DFT results

Compound	Symmetry	Method	Electron effective mass [m0]
Tl2GeSe3	P-1	GGA-PBEsol	0.31
Rb2KLiBr4	Imma	r2SCAN+rVV10	0.39
In2AlPAs2	P3m1	mBEEF	0.08
Cs2CrI2Cl2	Cmce	r2SCAN+U+rVV10	3.40